First-principles data

Within HSE06+D3(BJ), InS₂ (space group No. 12) is found to have a conventional cell volume (Z = 4) of 261.7 Å³.
LaNiBH (space group No. 129) was studied in r2SCAN+rVV10, where its unit cell volume equals 108.6 Å³ and its number of atoms in the cell equals 8.
CuHg₃ (space group No. 225) was studied in DFT-LDA, where its volume of the conventional unit cell (16 atoms) equals 294.1 Å³.
Within DFT (r2SCAN), Sr8Rh3Ag2 (space group Cmmm) is found to have a unit cell volume (26 atoms) of 844.2 Å³.
CdPbAs₂ (space group No. 115) was studied in DFT (r2SCAN), where its volume of the unit cell (Z = 1) equals 120.0 Å³ and its volume per atom equals 30.00 Å³.
Within DFT (PBEsol), CoNi5 (space group P2/m) is found to have a cell volume (6 atoms) of 62.40 Å³.
Within r2SCAN+D3(BJ), Y₄RuIr₂ (space group No. 166) is found to have a unit-cell volume (hexagonal axes) of 461.7 Å³ and a number of atoms in the cell of 21.
C₂H₆CdCl₂N₁₀ (space group No. 14) was studied in r2SCAN+rVV10, where its unit cell volume equals 475.0 Å³ and its number of atoms in the cell equals 42.